SrTaNO2 (P4mm, #99) was studied in SevenNet-0+D3(BJ) (machine-learned potential), where its bulk modulus equals 166 GPa.
YAlO2S (P4mm, #99) was studied in DFT-PBEsol, where its bulk modulus equals 125 GPa.
Within r2SCAN+rVV10, C8H22N8NiO10 (P-1, #2) is found to have a bulk modulus of 30 GPa.
Within DFT-r2SCAN, hcp Ru (P63/mmc) is found to have a bulk modulus of 340 GPa. Measurements on Ru (P63/mmc) find a bulk modulus of 310.6 GPa (single crystal, 298 K, Reuss value from single-crystal elastic constants).
Within r2SCAN+rVV10, rhombohedral perovskite cesium germanium trichloride is found to have a bulk modulus of 15 GPa.
Within DFT-r2SCAN, ScRuSb2 (P4/nmm, #129) is found to have a bulk modulus of 92 GPa.
Within DFT-PBEsol, Be5Zn (F-43m, #216) is found to have a bulk modulus of 120 GPa.
Within DFT-r2SCAN, Sc3CuZn (Cmcm, #63) is found to have a bulk modulus of 77 GPa.